InGaSb (25% In)/In0.5625Ga0.4375As0.875Sb0.125, coherently strained to (001)-oriented InAs / HSE06 + spin-orbit coupling / conduction band offset of In0.5625Ga0.4375As0.875Sb0.125 with respect to In0.25Ga0.75Sb: -0.710 eV / valence band offset of In0.25Ga0.75Sb with respect to In0.5625Ga0.4375As0.875Sb0.125: 0.457 eV / theoretical E_g(In0.25Ga0.75Sb): 0.411 eV / theoretical E_g(In0.5625Ga0.4375As0.875Sb0.125): 0.159 eV
CrIr2Al8 (space group Immm) / r²SCAN / V_zz(Cr): -2.62 ×10²¹ V/m² / (V_xx − V_yy)/V_zz at the Cr site: 0.04 / Cr NQCC (absolute value): 9.52 MHz / highest ν_NQR(Cr): 4.76 MHz
Ba3BiN2 (space group Cmcm, No. 63) / r2SCAN+rVV10 / N NQCC (absolute value): 1.93 MHz / highest ν_NQR(N): 1.77 MHz
Tl5AcS4 (space group C2/m, No. 12) / r2SCAN+rVV10 / shortest Tl–S bond length: 2.82 angstrom / shortest Ac–S bond length: 2.96 angstrom
MoFeNi2 (space group I4/mmm) / r²SCAN / magnetic moment per atom: 0.43 Bohr magnetons per atom
TmMo2SbO9 (space group C2/c, No. 15) / r²SCAN (remark: 4f levels left out) / energy above the ground-state hull: 0.0 meV per atom / density: 5.28 g cm⁻³ / spin-orbit-corrected formation energy per atom: -2.394 eV atom⁻¹
LiHgSCl (space group R3m, No. 160) / r2SCAN+rVV10 shifted to the HSE06 gap / theoretical absorption edge offset above E_g: 0.00 eV / direct optical absorption onset E_onset at 10 μm⁻¹: 1.93 eV / direct-transition absorption coefficient α(589 nm): 15 per μm / ideal solar cell efficiency for a 0.5 μm thick absorber with direct absorption only: 32.2 %
chalcopyrite zinc germanium arsenide, Ge self-interstitial (Ge(i)), in the growth limit that most favours this defect / r2SCAN with HSE06 band edges / defect formation energy at the valence band maximum (q = +2): 2.43 eV / defect formation energy at the valence band maximum (q = +1): 3.24 eV / defect formation energy at the valence band maximum (q = 0): 3.73 eV / defect formation energy at the valence band maximum (q = -1): 4.85 eV / defect formation energy at the valence band maximum (q = -2): 5.93 eV
AuAlS2 (space group C2, No. 5) / PBEsol / lattice parameter a: 8.521 angstrom / unit-cell parameter b: 9.196 angstrom / unit-cell parameter c: 6.093 angstrom / density: 5.553 g cm⁻³ / nearest-neighbor distance averaged over all atoms: 2.283 angstrom / conventional unit cell angle β: 133.8 degrees
SrBi2O6 (space group P-31m, No. 162), Bi vacancy (VBi), chemical potentials set by the host's decomposition products / r2SCAN with HSE06 band edges / formation energy ΔE_f with the Fermi level at the center of the bandgap: 3.09 eV
MnRhVSe4 (space group P1, No. 1) / r²SCAN / V_zz(Mn): -2.29 ×10²¹ V/m² / (V_xx − V_yy)/V_zz at the Mn site: 0.55 / Mn NQCC (absolute value): 18.3 MHz / highest ν_NQR(Mn): 5.22 MHz / V_zz(Rh): -1.94 ×10²¹ V/m² / (V_xx − V_yy)/V_zz at the Rh site: 1
Ca3NbN3 (space group Cmcm, No. 63), at T = 600 K / r²SCAN / intragrain lattice thermal conductivity along a for a grain size of 100 nm: 2.3 W m⁻¹ K⁻¹ / b-axis lattice thermal conductivity of a single 100 nm grain: 2.5 W m⁻¹ K⁻¹ / c-axis lattice thermal conductivity of a single 100 nm grain: 2.7 W m⁻¹ K⁻¹
CaNiPtGe2 (space group I-4m2, No. 119) / r²SCAN / shortest Ni–Ge bond length: 2.44 angstrom / shortest Pt–Ge bond length: 2.44 angstrom / shortest Ca–Ge bond length: 3.21 angstrom
AuSiF6 (space group P-1, No. 2), at T = 300 K / r2SCAN+rVV10 / C_V: 2.64 MJ/(m³ K)
Cr3Ni12Al (space group P4/mmm, No. 123) / r2SCAN + spin-orbit coupling / spin magnetization μ₀M: 0.38 T
trigonal zirconium disulfide (0001)/monoclinic hafnium triselenide (001) stack / r2SCAN+rVV10 with HSE06 band edges / valence band offset of ZrS2 with respect to HfSe3: -1.12 eV / conduction band offset of ZrS2 with respect to HfSe3: -0.28 eV
Ni3TiS4 (space group P-43m, No. 215) / r²SCAN / PDOS(E_F) of nickel 3d orbitals per eV per atom of Ni: 0.58 / PDOS(E_F) of titanium 3d orbitals per eV per atom of Ti: 0.21 / PDOS(E_F) of sulfur 3p orbitals per eV per atom of S: 0.15
SrMgRh2Ga2 (space group P-3m1) / r²SCAN / real relative permittivity (n² − k²) at 633 nm: -5.3 / imaginary dielectric function ε_2(633 nm): 16
LaMg5Sn2 (space group Immm, No. 71) / r²SCAN / elastic constant C44: 28.3 GPa / elastic constant C55: 45.0 GPa / elastic constant C66: 5.7 GPa
Li3Pu3VS8 (space group R-3m, No. 166) / HSE06 / theoretical E_g (one spin channel): 3.11 eV
amorphous C43Si36H21 at 2.476 g/cm³ / r2SCAN+rVV10 (remark: a learned potential made the glass) / Young's modulus (Y): 221.508 GPa / average bond length d_avg: 1.890 angstrom / formation energy relative to the pure elements: 0.088 eV atom⁻¹ / pressure P: -3.871 GPa
Tl2GaTiCl6 (space group P-1, No. 2) / r2SCAN+U+rVV10 / mean atomic volume: 27.1 A^3/atom
BaPt2Sn2 (space group C2/m) / r²SCAN / bare Drude plasma energy: 3.98 eV / smallest principal Drude plasma energy ħω_p: 3.83 eV / lowest plasmon energy: 11.73 eV / −ε_1/ε_2 at 633 nm: 0.35 / solar absorptivity of the opaque material: 45 % / fraction of daylight transmitted by a 10-nm-thick film: 38 %
molybdenum dioxide (space group R3m, No. 160) / r2SCAN+rVV10 / median energy of optical transitions: 4.278 eV